Computed values

Calculations on SrPdCl6 in R-3m, no. 166 with r2SCAN yield a volume of the conventional unit cell (hexagonal axes, Z = 3) of 647.9 Å³. Calculations on Y8Zn2In in C2/m, no. 12 with PBEsol yield a volume of the conventional unit cell (22 atoms) of 585.2 Å³. With PET-OMat-S (machine-learned potential), we obtain for Mg6TeSe5 in C2/m, no. 12 a volume of the conventional unit cell (Z = 2) of 524.7 Å³ and a volume per atom of 21.86 Å³. Calculations on NbAu6Ni in P4/mmm, no. 123 with vdW-DF2 yield a volume of the conventional unit cell of 154.1 Å³ and a number of atoms in the cell of 8.